Simulation summary

## Nb₂Se₉ in #2
HSE06 + spin-orbit coupling results
intrinsic S at T = 900 K (DOS scattering model): -668 μV/K

## ScRuGe in P-62m
r2SCAN results
superconducting pairing gap: 0.019 meV
λL: 80 nm
superconducting coherence length: 3300 nm
renormalized Sommerfeld coefficient γ0(1 + λep): 3.0 mJ/(K² mol of formula units)
DOS at EF summed over both spin channels: 0.31 per eV per atom
plasma frequency: 2.9 eV

## Sr₅P₈ in #12, H interstitial defect (Hᵢ)
r2SCAN+rVV10 with HSE06 band edges results
transition level (+/-) above Ev: 1.19 eV
transition level (+/-) below Ec: 0.68 eV

## Cu₂ZrSe₃ in #11
r2SCAN+rVV10 results
C46: 12.6 GPa

## La₄IrPt₂ in #12, 193Ir Mössbauer parameters
r2SCAN results
δ(Ir) relative to metallic Ir: 3.20 mm/s

## Zr₄CuZn in #123
r2SCAN results
C_abs/V of a small sphere in water (400–700 nm): 13 μm²/μm³
C_abs/V of a small sphere in water (700–1350 nm): 4.6 μm²/μm³

## NbPt₃Se₆Te₂ in #156
rev-vdW-DF2 results
calculated density: 8.671 g/cm³
nearest-neighbor distance averaged over all atoms: 2.603 angstrom
unit cell dimension a: 3.781 angstrom
c lattice constant: 21.76 angstrom
mean Nb-site bond distance (CN = 6): 2.672 angstrom

## Ba3TiS5 in I4/mcm, (101) surface, ending in half a plane of S over Ba, from the bulk band edges
HSE06 results
surface ionisation energy: 5.55 eV

## AgRhS₂ in #160
r2SCAN shifted to the HSE06 gap results
theoretical onset energy in excess of the band gap Eg: 0.21 eV
energy at which direct absorption first reaches 10 per micrometre: 1.94 eV
direct contribution to the absorption coefficient at 589 nm: 25 per μm
limiting efficiency of a 0.5-micrometre-thick solar cell based on the direct absorption spectrum: 22.8 %

## Cr(110) deposited on corundum-type Ga₂O₃(011̄2)
r2SCAN+rVV10 with HSE06 band edges results
Ec − EF at the interface: 0.69 eV

## Fm-3m VN(100) on F-43m ZnSe(110), fit 2
r2SCAN+rVV10 results
remark: this method failed a lab check: work of separation
ideal work of separation: 0.518 J/m2

## CaSnF₆ in #225
r2SCAN results
remark: has imaginary modes
largest ωLO among the polar modes: 643 cm^-1